formula, space group, method, result
Ca₄TeSe₃, "Pm3̄m, cubic", PET-OMat-S (machine-learned potential), volume of the conventional unit cell 225.5 Å³; number of formula units Z 1
YZrB₄, "P6/mmm, hexagonal", PET-MAD-S 1.6 (machine-learned potential), volume of the conventional unit cell (6 atoms) 67.21 Å³
BaSrO₂, "R3̄m, rhombohedral", DFT (PBE), "volume of the conventional unit cell (hexagonal axes, 12 atoms) 234.3 Å³; volume per atom 19.52 Å³"
Na₃YCl₆, "R3̄, rhombohedral", r2SCAN+rVV10, "volume of the conventional unit cell (hexagonal axes, Z = 3) 777.3 Å³"